1. Mg13Y3 (space group Im-3m): PBE unit cell volume (32 atoms) 798.1 Å³
2. AlCo3CuTi (space group Amm2): r²SCAN unit cell volume 147.1 Å³, number of formula units Z 2
3. ClSbSn2 (space group P-6m2): r²SCAN conventional cell volume (Z = 1) 122.3 Å³, volume per atom 30.58 Å³
4. CuNiTi4 (space group P4/mmm): r2SCAN+rVV10 cell volume (Z = 1) 88.18 Å³
5. Al4Ga3InN8 (space group P3m1): PBEsol volume of the conventional unit cell 182.3 Å³, number of formula units Z 1
6. NV (space group I4/mmm): r²SCAN unit cell volume 35.72 Å³, number of formula units Z 2
7. GeKSb (space group R3m): HSEsol unit-cell volume (hexagonal axes, Z = 3) 280.0 Å³, volume per atom 31.11 Å³
8. AlGa2Ir3 (space group P4/mmm): BEEF-vdW cell volume V (6 atoms) 85.15 Å³
9. I6MgMn (space group R3): r2SCAN+rVV10 unit cell volume (hexagonal axes, Z = 3) 844.8 Å³, volume per atom 35.20 Å³
10. BN2Sc (space group R3m): PBE cell volume (hexagonal axes) 120.9 Å³, number of atoms in the cell 12
11. CrLiO4Si (space group Imma): r2SCAN+U unit cell volume (28 atoms) 248.1 Å³, volume per atom 8.860 Å³
12. Co2O6Ti (space group P2_1/c): r²SCAN unit cell volume 164.9 Å³, number of formula units Z 2